{"formula": "LaAuZn2Ge", "sg": "I4mm", "case": "(100) surface, 4.2 Å film", "xc": "r2SCAN", "work function [eV]": 4.0}
{"formula": "NbOsTi(130) surface", "sg": "Cmcm, No. 63", "xc": "r2SCAN", "work function [eV]": 3.8}
{"formula": "FePt5Zn4(110) surface", "sg": "P4/mmm, No. 123", "case": "6.0 Å film", "xc": "r²SCAN+rVV10", "work function [eV]": 4.9}
{"formula": "MoSiTa(100) surface", "sg": "Pnma, No. 62", "case": "6.8 Å film", "xc": "r2SCAN", "work function [eV]": 3.6}
{"formula": "HfIn4Zr5(110) surface", "sg": "P4/mmm, No. 123", "case": "8.8 Å film", "xc": "HISS", "work function [eV]": 4.0}
{"formula": "GaMn5Se8(111) surface", "sg": "F-43m, No. 216", "case": "terminated by half a plane of Se over Ga", "xc": "r2SCAN", "work function [eV]": 5.3}
{"formula": "Pt4Si(100) surface", "sg": "P4/nmm, No. 129", "case": "terminated by Pt4Si over Pt4Si", "xc": "r2SCAN", "work function [eV]": 5.3}
{"formula": "MnN(111) surface", "sg": "F-43m, No. 216", "case": "terminated by N over Mn", "xc": "r2SCAN", "work function [eV]": 5.2}
{"formula": "Sc5Si3", "sg": "P63/mcm", "case": "(0001) surface, ending in half a plane of Sc over Sc3Si3", "xc": "r2SCAN", "work function [eV]": 2.7}
{"formula": "AgCu3(001) surface", "sg": "P4/nmm, No. 129", "xc": "r2SCAN", "work function [eV]": 4.3}
{"formula": "B3NbTc(010) surface", "sg": "Cmcm, No. 63", "xc": "r2SCAN", "work function [eV]": 4.5}
{"formula": "CuNi3(10-10) surface", "sg": "P-6m2, No. 187", "case": "terminated by 2 Ni over NiCu", "xc": "r2SCAN", "work function [eV]": 4.7}